Computed values

| crystal | space group | system | functional | PBEsol rms displacement of K along one axis at 298 K [Å] |
|---|---|---|---|---|
| CdKP | P63/mmc, No. 194 | element: K | PBEsol, harmonic | 0.149 |